Simulation summary

AlB2N3 (P63mc), at 4 GPa | PBEsol | lowest optical phonon at the zone centre (negative if imaginary): 117.7 cm⁻¹ | mean lattice thermal conductivity at 300 K: 119.5 W/(m K) | lattice thermal conductivity across the c axis at 300 K: 142.7 W/(m K) | lattice thermal conductivity along the c axis at 300 K: 73.26 W/(m K) | mean lattice thermal conductivity at 300 K with a single isotope of each element: 127.4 W/(m K)